First-principles data

[r²SCAN] Sr3WN4 in #61: mean Bader basin volume (Sr) = 18.7 Å³, mean Bader basin volume (W) = 12.5 Å³, mean Bader basin volume (N) = 20.0 Å³
[r²SCAN] Ta2Ru5Ge in Pbam: mean Bader basin volume (Ta) = 12.2 Å³, mean Bader basin volume (Ru) = 15.8 Å³, mean Bader basin volume (Ge) = 12.9 Å³
[r²SCAN] Sc9Mg3O2 in #164: mean Bader basin volume (Sc) = 21.8 Å³, mean Bader basin volume (Mg) = 13.9 Å³, mean Bader basin volume (O) = 12.9 Å³
[r²SCAN] Zr6TiIn5 in #10: mean Bader basin volume (Zr) = 19.0 Å³, mean Bader basin volume (Ti) = 16.4 Å³, mean Bader basin volume (In) = 26.2 Å³
[r²SCAN] Cr2FeC2 in #63: mean Bader basin volume (Cr) = 8.6 Å³, mean Bader basin volume (Fe) = 9.0 Å³, mean Bader basin volume (C) = 9.4 Å³
[r²SCAN] Sr5ZrTi4O15 in #166: mean Bader basin volume (Sr) = 15.9 Å³, mean Bader basin volume (Zr) = 9.5 Å³, mean Bader basin volume (Ti) = 6.7 Å³, mean Bader basin volume (O) = 12.9 Å³
[r2SCAN+rVV10] Th5GeSb4 in I4/m: mean Bader basin volume (Th) = 25.5 Å³, mean Bader basin volume (Ge) = 33.0 Å³, mean Bader basin volume (Sb) = 38.0 Å³
[r²SCAN] SrCuZnGa2 in #119: mean Bader basin volume (Sr) = 18.8 Å³, mean Bader basin volume (Cu) = 18.0 Å³, mean Bader basin volume (Zn) = 18.0 Å³, mean Bader basin volume (Ga) = 21.4 Å³
[r²SCAN] Bi2O2Te in I4/mmm: mean Bader basin volume (Bi) = 19.8 Å³, mean Bader basin volume (O) = 12.8 Å³, mean Bader basin volume (Te) = 36.7 Å³
[r²SCAN] Sc6In2B in #225: mean Bader basin volume (Sc) = 14.0 Å³, mean Bader basin volume (In) = 42.4 Å³, mean Bader basin volume (B) = 20.6 Å³
[r²SCAN] Ba2SrCa in Cmmm: mean Bader basin volume (Ba) = 52.2 Å³, mean Bader basin volume (Sr) = 63.5 Å³, mean Bader basin volume (Ca) = 61.2 Å³
[r2SCAN+U] Tl3MoF6 in #166: mean Bader basin volume (Tl) = 27.8 Å³, mean Bader basin volume (Mo) = 12.8 Å³, mean Bader basin volume (F) = 15.2 Å³